DFT results

Q: What does HSE12 give for Mn2SrBa2O8 (space group R-3m) (-0.75% biaxial strain in the (0001) plane)?
A: The magnetization M is 0.31 Bohr magnetons per atom.

Q: What does r2SCAN+rVV10 give for AmLi3Te3 (space group R-3)?
A: The magnetization M is 0.86 Bohr magnetons per atom.

Task: estimate the DFT-r2SCAN result for rock-salt ScP (space group Fm-3m).
Answer: magnetization M 0.00 Bohr magnetons per atom

Task: estimate the v2-sregTM result for the (11-20) surface of CoPtNiAl (space group R3m) (8.1 Å film).
Answer: magnetization M 0.53 Bohr magnetons per atom

Task: estimate the DFT-HSE06 result for Ca2MgWO6 (space group R3).
Answer: magnetization M 0.00 Bohr magnetons per atom

Task: estimate the DFT-r2SCAN result for Fe3MnP2 (space group Pmc21).
Answer: magnetization M 1.18 Bohr magnetons per atom

Task: estimate the DFT-PBEsol result for Sr2FeMoO6 (space group P4/mmm) (P4/mmm order with 33% unlike pairs).
Answer: magnetization M 0.31 Bohr magnetons per atom
Experimentally, Sr2FeMoO6 (double perovskite, I4/m) has a saturation moment per atom of 0.35 μB (bulk, reduced by Fe/Mo anti-site disorder).

Task: estimate the DFT-r2SCAN result for TiNiBaS3 (space group Cmcm).
Answer: magnetization M 0.02 Bohr magnetons per atom

Q: What does DFT-PBEsol give for ScTiO (space group P4/nmm)?
A: The magnetization M is 0.00 Bohr magnetons per atom.

Task: estimate the DFT-r2SCAN result for Zn2FeMn (space group Cmmm).
Answer: magnetization M 1.46 Bohr magnetons per atom

Task: estimate the r2SCAN+rVV10 result for Bi3SrBa6F8 (space group P4mm).
Answer: magnetization M 0.00 Bohr magnetons per atom

Q: What does DFT-r2SCAN give for ZrCoRbS3 (space group P21/m)?
A: The magnetization M is 0.00 Bohr magnetons per atom.

Task: estimate the DFT-r2SCAN result for orthorhombic W3Sc2O12.
Answer: magnetization M 0.00 Bohr magnetons per atom

Task: estimate the DFT-r2SCAN result for hexagonal Mn5Si3.
Answer: magnetization M 1.75 Bohr magnetons per atom

Task: estimate the r2SCAN+rVV10 result for KCuSe (space group P63/mmc).
Answer: magnetization M 0.00 Bohr magnetons per atom

Task: estimate the r2SCAN+rVV10 result for In2DyLaO6 (space group Pmn21) (remark: 4f moments left out).
Answer: magnetization M 0.00 Bohr magnetons per atom

Task: estimate the DFT-r2SCAN result for Rh2Ni5Cr (space group Pbam).
Answer: magnetization M 0.24 Bohr magnetons per atom

Q: What does DFT-r2SCAN give for Ag2GeO3 (space group P212121)?
A: The magnetization M is 0.00 Bohr magnetons per atom.

Q: What does r2SCAN+U give for CoFeO(PO4) (space group Pnma)?
A: The magnetization M is 0.00 Bohr magnetons per atom.

Task: estimate the DFT-HSE06 result for Sm2YMn4Sn4 (space group Immm).
Answer: magnetization M 2.71 Bohr magnetons per atom

Task: estimate the RPBE result for NiSO4 (space group Cmcm) (remark: in its own antiferromagnetic order).
Answer: magnetization M 0.00 Bohr magnetons per atom

Task: estimate the rSCAN result for Ag8V (space group I4/mmm) (on the lattice of VPt8).
Answer: magnetization M 0.38 Bohr magnetons per atom

Q: What does DFT-r2SCAN give for Ta3Lu6C8 (space group P-31m) (remark: the magnetic order is undecided)?
A: The magnetization M is 0.05 Bohr magnetons per atom.

Task: estimate the DFT-r2SCAN result for Mn3VS8 (space group P63mc).
Answer: magnetization M 0.83 Bohr magnetons per atom

Task: estimate the DFT-r2SCAN result for ZnMg3Ca (space group P21/m).
Answer: magnetization M 0.00 Bohr magnetons per atom

Q: What does r2SCAN+rVV10 give for InClF2 (space group C2221)?
A: The magnetization M is 0.00 Bohr magnetons per atom.

Q: What does DFT-HSE06 give for NbTaCd2O6 (space group P3)?
A: The magnetization M is 0.00 Bohr magnetons per atom.

Q: What does DFT-r2SCAN give for CuZrGeAs (space group P4/nmm)?
A: The magnetization M is 0.00 Bohr magnetons per atom.

Q: What does SCAN give for TaCo (space group Pm-3m) (remark: not the ground state)?
A: The magnetization M is 0.95 Bohr magnetons per atom.

Task: estimate the DFT-HSE06 result for Mn3Fe5 (space group R32).
Answer: magnetization M 3.35 Bohr magnetons per atom

Q: What does DFT-PBEsol give for AuBiCeSrO6 (space group Pm)?
A: The magnetization M is 0.00 Bohr magnetons per atom.

Q: What does DFT-r2SCAN give for AgPtPd2 (space group R-3m)?
A: The magnetization M is 0.18 Bohr magnetons per atom.